First-principles data

At the r²SCAN level, Ag2Au6Sb in Cmmm shows an electrons per atom (filled shells, Ag 4d) of 9.9, a band centre from the Fermi level (filled shells, Ag 4d) of -4.31 eV, an electrons per atom (filled shells, Au 5d) of 9.8, a band centre from the Fermi level (filled shells, Au 5d) of -4.26 eV, an electrons per atom (filled shells, Sb 5s) of 1.8 and a band centre from the Fermi level (filled shells, Sb 5s) of -9.64 eV.

According to r²SCAN, Ta5Nb4Pt in P4/mmm has a volume of 18 Å³ per atom.

According to r²SCAN + spin-orbit coupling, electrons in CaTi2O5 in Pmmn has a highest power factor over relaxation time (300 K) of 9.8 ×10¹⁰ W/(m K² s), a highest power factor over relaxation time (600 K) of 20 ×10¹⁰ W/(m K² s) and a highest power factor over relaxation time (900 K) of 27 ×10¹⁰ W/(m K² s).

According to r²SCAN, Y2CuAuAl6 in P4mm has a resistivity at 300 K of 16 μΩ cm.

According to HSE, LaMnSbO6(0001) surface in P312 (top layer a half-occupied layer of La, then 3 O, from the bulk band edges) has a surface electron affinity of 1.3 eV.

At the HSE level, interstitial Li diffusion in monoclinic hafnium(IV) oxide in P21/c (q = +1) shows a migration barrier (within the (1 0 0) plane) of 1.20 eV.

According to r²SCAN with HSE06 band edges, the Sr vacancy in SrCF in C2/m (remark: further charges may be stable) has a zero phonon line (hole capture at charge -2) of 3.45 eV.

According to r²SCAN, MgAl6O10 in Cm has an elastic constant (C11) of 392 GPa, an elastic constant (C12) of 131 GPa, an elastic constant (C13) of 99.9 GPa, an elastic constant (C22) of 408 GPa, an elastic constant (C23) of 101 GPa and an elastic constant (C33) of 405 GPa.